First-principles data

r²SCAN run on hexagonal YTh2B6C3 (space group P6/mmm) finished: 4d orbital population per Y atom (occupied states) = 2.0, centroid of the occupied Y 4d PDOS (E_F = 0) = -3.71 eV, 6d orbital population per Th atom (occupied states) = 2.2, centroid of the occupied Th 6d PDOS (E_F = 0) = -4.16 eV, 5f orbital population per Th atom (occupied states) = 0.6, centroid of the occupied Th 5f PDOS (E_F = 0) = -2.10 eV
r2SCAN+rVV10 run on a-Al0.62Zr0.38O1.69 (remark: a learned potential made the glass) finished: dens. = 4.239 g cm⁻³, Young's modulus of elasticity = 146.182 GPa, average coordination number of the cations = 5.351, bond length (mean) = 1.956 Å, formation energy per atom = -3.400 eV atom⁻¹
r²SCAN run on monoclinic Cs2Sr2PuO6 (cesium strontium plutonium oxide) (space group C2/m) finished: average electron effective mass = 16.00 m_0
r²SCAN run on La4RuGe3 (space group Pmm2) finished: principal component of the electric field gradient at the ruthenium site = -15.2 ×10²¹ V/m², EFG asymmetry parameter η at the Ru site = 0.53, magnitude of C_Q(Ru) = 169 MHz, highest nuclear quadrupole resonance frequency of ruthenium = 48.2 MHz
r2SCAN+rVV10 run on rhombohedral Cs3Tl2Cl9 (cesium thallium chloride) (space group R-3c) finished: E_f = -1.65 eV atom⁻¹
r2SCAN+rVV10 run on PbSeO3 (space group P21/m) finished: modulus of rigidity = 23 GPa, Young's modulus of elasticity = 60 GPa
r²SCAN run on monoclinic Ba-Mg-Au compound BaMg3Au (space group P21/m) finished: elastic stiffness constant C11 = 56.3 GPa, elastic stiffness constant C12 = 21.1 GPa, elastic stiffness constant C13 = 23.2 GPa, elastic stiffness constant C22 = 42.3 GPa, elastic stiffness constant C23 = 27.7 GPa, elastic stiffness constant C33 = 64.9 GPa
r²SCAN run on monoclinic AgGeF5 (space group C2/c) finished: mean atoms-in-molecules (AIM) basin volume for Ag = 19.5 Å³, mean atoms-in-molecules (AIM) basin volume for Ge = 5.5 Å³, mean atoms-in-molecules (AIM) basin volume for F = 13.8 Å³
revPBE run on A15 Nb3Sn (space group Pm-3n) finished: v_L = 4.75 km s⁻¹, v_T = 1.80 km s⁻¹, characteristic Debye temperature Θ = 227 K [experiment: Debye temperature = 228 K (calorimetric, low-temperature limit)]
PBEsol+DMFT run on hexagonal Co-Pt compound CoPt2 (space group P-62m) finished: largest lasting magnetic moment of any d shell in the paramagnetic regime = 1.511 Bohr magnetons, highest instantaneous on-site magnetic moment of the d electrons = 1.879 Bohr magnetons, quasiparticle mass renormalisation = 2.458
r²SCAN run on tetragonal Ta2MnFeIr2Zn2 (space group P-4m2) finished: bulk modulus = 198 GPa
HSE06 run on monoclinic Sr2SnSe4 (strontium tin selenide) (space group P21/m) finished: calculated electronic band gap = 2.19 eV
r²SCAN run on orthorhombic Ag2FeGeSe4 (space group Pmn21) finished: bulk-to-shear modulus ratio = 3.40, P-wave velocity V_P = 3.65 km s⁻¹, shear sound velocity = 1.68 km s⁻¹, v_m = 1.89 km s⁻¹, characteristic Debye temperature Θ = 193 K, κ_L,min = 0.46 W/mK
r2SCAN+U shifted to the HSE06 gap run on tetragonal CrSnGeO6 (space group P42nm) finished: ordinary index n_o at 589 nm (E ⊥ c) = 2.60, n (E ∥ c, λ = 589 nm) = 2.64
r²SCAN run on orthorhombic Ca-Pd-Al compound CaPd2Al10 (space group Cmcm) finished: DOS at E_F = 0.34 per eV per atom
r2SCAN+rVV10 run on Ge2As2Te5(0001) deposited on t-ZrO2(101) finished: work of separation per unit area = 0.35 J/m2, minimum atom–atom distance between film and substrate = 3.03 Å, interfacial dipole energy = -0.23 eV
r²SCAN run on orthorhombic Y-Fe compound Y3Fe (space group Cmcm) finished: 4d orbital population per Y atom (occupied states) = 2.1, centroid of the occupied Y 4d PDOS (E_F = 0) = -1.22 eV, 3d orbital population per Fe atom (occupied states) = 6.8, centroid of the occupied Fe 3d PDOS (E_F = 0) = -2.11 eV
GGA-PBEsol run on rhombohedral Ga4AlSb2As3 (space group R3m) finished: lowest optical phonon frequency at Γ (imaginary shown as negative) = 37.18 cm-1, average κ_L at 300 K = 18.12 W/mK, κ_L perpendicular to c at 300 K = 20.29 W/mK, phonon thermal conductivity along the c-axis at 300 K = 13.80 W/mK, isotropic average of the lattice thermal conductivity tensor at 300 K in the absence of isotopic disorder = 18.46 W/mK
r2SCAN+SOC run on tetragonal Zr2TaGe2 (zirconium tantalum germanide) (space group P4/mbm), (1 0 0) facet, 10.4 Å thick film finished: density of electronic states g(E) within roughly 0.2 eV on either side of the Fermi level = 0.745 states/eV per atom
r²SCAN run on rhombohedral ZrTaC2 (zirconium tantalum carbide) (space group R-3m) finished: E_f = -0.90 eV atom⁻¹
GGA-PBEsol run on Rb4AlGa3Si2Ge2 (space group Imm2), +1.6% uniaxial strain along [001] finished: lowest optical phonon frequency at Γ (imaginary shown as negative) = 44.47 cm-1
r2SCAN+rVV10 run on monoclinic V2O5 (vanadium oxide) (space group C2/m), at a temperature of 300 K finished: lattice thermal conductivity κ_L in the a direction = 6.3 W/mK, lattice contribution to the b-axis thermal conductivity = 11 W/mK, lattice thermal conductivity along the c axis = 3.9 W/mK [experiment: V2O5 (Pmmn): thermal conductivity = 4.4 W/(m K) (298 K)]
r²SCAN run on tetragonal Ti-Ta-Sn compound TiTaSn (space group I4/mmm) finished: Im ε_inter at ħω = 3 eV = 15, Im ε_inter at ħω = 5 eV = 9.8
r2SCAN+U run on triclinic MnCrO3 (manganese chromium oxide) (space group P-1) finished: energy above the hull (EAH) = 41 meV per atom, crystallographic density D_x = 5.14 g cm⁻³